Calculated properties

r2SCAN shifted to the HSE06 gap run on triclinic Na2PdCr2O8 (P-1) finished: refractive index at long wavelengths = 2.17, electronic permittivity = 4.71, refractive index at 589 nm = 2.32, birefringence at long wavelengths = 0.336, birefringence at 589 nm = 0.471, onset of direct absorption at 1 per μm = 2.73 eV